DFT results

chalcopyrite BeGeN2 was studied in r²SCAN, where its magnetization M equals 0.00 Bohr magnetons per atom.
Within r²SCAN+rVV10, PaZrI4 (protactinium zirconium iodide) (Cm, no. 8) is found to have an E_hull of 67 meV per atom, a cohesive energy of the solid of 4.06 eV atom⁻¹, a density of 6.72 g/cm³ and a heat of formation with spin-orbit effects included of -0.940 eV atom⁻¹.
Within HSE06, Pb4SSe2Te (Imma) (Imma order with 62% unlike pairs) is found to have a cell volume per atom of 30.1 A^3/atom.
Within r²SCAN, HfNiSi (hafnium nickel silicide) (Pnma, no. 62) is found to have a solar absorptance of an opaque sample of 46 %, a visible light transmittance of a 10 nm film of 23 %, a bandwidth of hyperbolic dispersion of 0.00 eV and an average interband dielectric loss factor ε″ over the 800–2500 nm band of 33.